Simulation summary

RbTlZn2P2 (space group P-3m1) by r²SCAN => theoretical minimum vertical band gap 1.333 eV
Cs2PbClI3 (space group No. 71) by HSE06 => theoretical minimum vertical band gap 2.587 eV, direction-averaged hole mass mh (harmonic mean) 0.314 m0